First-principles data

Crystal	Symmetry	Method	Result
Li₄AsH	I4₁/a, No. 88	PBEsol	cell volume (24 atoms) 355.4 Å³
tantalum zinc aluminum silicide (Ta₂Zn₃Al₁₄Si)	P4/mmm, No. 123	r2SCAN	unit cell volume (Z = 1) 311.6 Å³